compound, space group, method, remark, result
NbWS4, P2/m, r2SCAN+rVV10, -, unit cell volume 111.6 Å³; number of atoms in the cell 6
GeSnO4, P-421m, PBE, -, unit cell volume (12 atoms) 136.4 Å³; volume per atom 11.37 Å³
BiWAsO6, Pc, r2SCAN, -, unit cell volume (18 atoms) 247.5 Å³
MgCa, Pm-3m, MACE-MPA-0 (machine-learned potential), -, unit cell volume (Z = 1) 62.39 Å³
Pt3In, Cmmm, SevenNet-l3i5 (machine-learned potential), -, unit cell volume 133.9 Å³; number of atoms in the cell 8
B1 thorium(IV) carbide, -, r2SCAN, -, unit cell volume 154.3 Å³; number of atoms in the cell 8
Rb2NbSeBr4Cl, I4mm, r2SCAN, -, unit cell volume 585.1 Å³; number of atoms in the cell 18
LiLuAg, P-62m, r2SCAN+SOC, -, unit cell volume 187.5 Å³; number of atoms in the cell 9
Ag3PtCl6F2, C2/m, r2SCAN, -, unit cell volume (24 atoms) 514.1 Å³
FeNi2CuN, P4/mmm, r2SCAN+rVV10, -, unit cell volume 51.90 Å³; number of formula units Z 1
InGa2AlSb4, Ima2, LDA, -, unit cell volume 942.8 Å³; number of formula units Z 4; volume per atom 29.46 Å³
WMoO6, P21, r2SCAN+U+rVV10, -, unit cell volume 407.4 Å³; number of formula units Z 4; volume per atom 12.73 Å³
ZrPtSi2, Pmc21, PET-OMat-S (machine-learned potential), doubtful: it relaxed to a cell whose proportions differ from the given one's by over 8%, unit cell volume (Z = 2) 134.9 Å³
NiPt, P3m1, r2SCAN, -, unit cell volume 80.20 Å³; number of atoms in the cell 6; volume per atom 13.37 Å³
Li3Sc5O8, P-4m2, r2SCAN, -, unit cell volume 162.2 Å³; number of atoms in the cell 16
Rb2CuSb, Cmcm, r2SCAN, -, unit cell volume (16 atoms) 581.1 Å³; volume per atom 36.32 Å³
Mg2HgBeTe4, P3m1, r2SCAN, -, unit cell volume 251.5 Å³; number of formula units Z 1; volume per atom 31.43 Å³
Y2Pt4SnGe3, P-4m2, r2SCAN, -, unit cell volume (10 atoms) 190.7 Å³; volume per atom 19.07 Å³
zinc-blende aluminium antimonide, -, PBEsol, -, unit cell volume (Z = 4) 234.8 Å³; volume per atom 29.35 Å³
YZn2Al2, P4/nmm, r2SCAN, -, unit cell volume 182.4 Å³; number of atoms in the cell 10; volume per atom 18.24 Å³
SnSi4C5, I-4m2, PBEsol, -, unit cell volume 226.4 Å³; number of formula units Z 2
CoNi4Pd, P4/mmm, r2SCAN, -, unit cell volume 68.23 Å³; number of formula units Z 1
YInSe2, R-3m, r2SCAN+rVV10, -, "unit cell volume (hexagonal axes, Z = 3) 336.4 Å³"
AlBAs2, P-4m2, PBE, -, unit cell volume 74.15 Å³; number of formula units Z 1; volume per atom 18.54 Å³
NbSbO4, Cc, r2SCAN, -, unit cell volume 329.5 Å³; number of formula units Z 4
Zr3GaC, Cmcm, r2SCAN+D3(BJ)-ATM, -, unit cell volume (Z = 4) 353.2 Å³
η-Hf3N2, R-3m, r2SCAN, -, "unit cell volume (hexagonal axes, Z = 3) 207.9 Å³"
LaCN2Cl, P21/m, AM05, -, unit cell volume (10 atoms) 157.7 Å³
CdPt2Si2, C2/m, rev-vdW-DF2, -, unit cell volume 172.6 Å³; number of formula units Z 2; volume per atom 17.26 Å³
Y3HfZn10, Immm, r2SCAN, -, unit cell volume (Z = 2) 510.2 Å³
Rb4KAt5, Immm, r2SCAN+rVV10, -, unit cell volume 1019 Å³; number of formula units Z 2
GaAlPSb, R3m, SevenNet-l3i5 (machine-learned potential), -, unit cell volume (hexagonal axes) 304.6 Å³; number of atoms in the cell 12; volume per atom 25.38 Å³